compound; symmetry; case; functional; remark; result; experimental value
orthorhombic BKO6Si2; P2_12_12_1, No. 19; -; r2SCAN; without LO-TO splitting; top optical phonon 1174 cm⁻¹; -
monoclinic C8La8SbZn7; Cm, No. 8; -; PBEsol; -; volume 19.8 Å³ per atom; -
tetragonal Ca3In2; P4_2/mnm, No. 136; -; r2SCAN; -; "mean Bader basin volume (Ca) 19.0 Å³; mean Bader basin volume (In) 49.6 Å³"; -
monoclinic CrCuO8W2; C2/c, No. 15; -; r2SCAN with spin–orbit coupling; -; "orbital moments (spins along [−0.31 0 1], Cr) -0.041 μB; orbital moments (spins along b, Cr) -0.037 μB"; -
cubic MnO6Pb2Te; Fm-3m, No. 225; -; r2SCAN+U; -; distance to the next valence band of its spin 0.92 eV; -
4H-SiC; P63mc; interstitial O; HSE06; shallow levels aren't counted; "highest stable charge 1 e; lowest stable charge -2 e"; -
tetragonal AlIn5Ti4; P4/m, No. 83; -; r2SCAN; -; "field gradient Vzz (Ti) -2.57 ×10²¹ V/m²; field gradient's asymmetry (Ti) 0.89; quadrupole coupling size (Ti) 15.4 MHz; highest NQR line (Ti) 3.01 MHz; field gradient Vzz (Al) -2.43 ×10²¹ V/m²; field gradient's asymmetry (Al) 0.00"; -
monoclinic CaHf4O12Sr3; Pm, No. 6; substitutional lithium impurity at the calcium site; r2SCAN with HSE06 band edges; -; emission width at 300 K (electron capture at charge 0) 0.66 eV; -
YSc3O6; P21/m; neutral Sc vacancy, site 2e at 0.45 0.25 0.33, Sc-rich; r2SCAN; -; unrelaxed formation energy 15.46 eV; -
Ag3AuSeS; I213; -; r2SCAN; -; "bulk over shear modulus 4.59; longitudinal sound speed 2.99 km/s; transverse sound speed 1.23 km/s; mean sound speed 1.39 km/s; Debye temperature 152 K; minimum lattice thermal conductivity 0.41 W/(m K)"; -
monoclinic Cu3Ga2O6Y; C2/m, No. 12; -; SCAN+rVV10; -; energy of mixing from YCuO2 and GaCuO2 in the R-3m structure 55.97 meV/atom; -
Sc2O2S; P-3m1; -; AM05; -; hole mass (harmonic mean over directions) 0.686 m_e; -
rhombohedral Au2MgSr; R-3m, No. 166; -; r2SCAN; -; "states at the Fermi level per eV per atom of its element (Sr 4d) 0.51; states at the Fermi level per eV per atom of its element (Au 5d) 0.039"; -
tetragonal GeMgP2; I-42d, No. 122; germanium antisite on the phosphorus site; r2SCAN with HSE06 band edges; -; emission width at 300 K (electron capture at charge 0) 0.28 eV; -
tetragonal CoMo4V5; P4/mmm, No. 123; -; r2SCAN; -; "absorption of a small sphere in water (400 to 700 nm) 9.9 μm²/μm³; absorption of a small sphere in water (700 to 1350 nm) 3.7 μm²/μm³"; -
orthorhombic GaMgPd2; Cmcm, No. 63; -; SG4; -; energy of formation -0.71 eV per atom; -
tetragonal Sb8ScSe8Ta40; P4/mmm, No. 123; -; r2SCAN; -; "density 12.16 g/cm³; energy above competing phases 77 meV/atom; cohesive energy 6.66 eV/atom; states at Fermi level 0.50 per eV per atom"; -
(11-1)-oriented monoclinic Cu2GdO4 surface; C2/c, No. 15; O-terminated, with O and 3 Cu beneath, from the bulk band edges; r2SCAN; -; surface electron affinity 6.40 eV; -
Sc2FeRh9; P4/mmm; -; r2SCAN; -; energy of formation -0.46 eV per atom; -
CdZn3Se2Te2; Pm; -; Stillinger-Weber (force field); -; lowest optical phonon at the zone centre (negative if imaginary) 67.56 cm⁻¹; -
tetragonal BaFO2Sc; P4/mmm, No. 123; -; r2SCAN; -; mean electron mass 0.91 electron masses; -
orthorhombic Ge2PdRuSr; F222, No. 22; -; optB86b-vdW; -; density of states within about 0.4 eV of the Fermi level 0.424 states/eV per atom; -
A-type La2O3; -; interstitial silicon; r2SCAN with HSE06 band edges; further charges may be stable; "zero phonon line (hole capture at charge +2) 2.71 eV; relaxation energy (hole capture at charge +2) 1.20 eV; mean phonon energy (hole capture at charge +2) 64 meV; lower bound on the Huang Rhys factor (hole capture at charge +2) 18.7; classical barrier to nonradiative capture (hole capture at charge +2) 0.48 eV; emission peak if radiative (hole capture at charge +2) 1.51 eV"; -
NaCa2ReN4; Pmn21; -; r2SCAN; -; "field gradient Vzz (Na) 0.173 ×10²¹ V/m²; field gradient's asymmetry (Na) 0.24; quadrupole coupling size (Na) 0.436 MHz; highest NQR line (Na) 0.220 MHz; field gradient Vzz (Ca) 2.26 ×10²¹ V/m²; field gradient's asymmetry (Ca) 0.79"; -
monoclinic Ba2O15P5Rb; Pc, No. 7; single point on the r2SCAN geometry; LAK; -; theoretical least direct gap 5.85 eV; -
hexagonal AlCCrV; P-6m2, No. 187; -; r2SCAN; -; "shear modulus 138 GPa; Young's modulus 325 GPa; Poisson ratio 0.18; density 5.08 g/cm³; hydrostatic bulk modulus 169 GPa; universal anisotropy index 0.02"; AlCCrV (MAX 211, P63/mmc): bulk modulus = 219 GPa (anvil cell compression)
orthorhombic AlAs4In3; Amm2, No. 38; -; HSE06; -; theoretical smallest direct gap 0.879 eV; -
trigonal CGaMoTi; P-3m1, No. 164; -; PBEsol+DMFT; -; "largest lasting moment of a d shell in the paramagnet 0.085 μB; largest instantaneous moment of a d shell 1.743 μB; mass enhancement of the quasiparticles 1.100"; -
trigonal O8Re2Zn; P-3m1, No. 164; -; r2SCAN+rVV10; -; "exfoliation energy 27.6 meV/Å²; exfoliation energy 71 meV/atom; layer ionisation energy 9.16 eV"; -
orthorhombic AsGeTe; Pnna, No. 52; T = 600 K; r2SCAN+rVV10; -; "cubic forces at classical thermal displacements percent of harmonic 23; four phonon percent of heat carrying phonons scattering 18; tunnelling percent of conductivity 10"; -
In0.375Ga0.625As0.625P0.375/In0.4375Al0.5625P on GaAs(001); -; -; HSE06 with spin–orbit coupling; -; "electron barrier from the first layer into the second 0.189 eV; hole barrier from the first layer into the second 0.735 eV; theoretical first layer's gap 1.25 eV; theoretical second layer's gap 2.18 eV"; -
Cu2Al2Se3S; C2; -; r2SCAN; no self-trapped carrier was found; hole self-trapping energy 0.00 eV; -